Calculated properties

compound; space group; method; E_form [eV atom⁻¹]
C4H6O3N2; P212121; r²SCAN+D4; -0.3
MgCuCsF6; Imma; r2SCAN; -2.8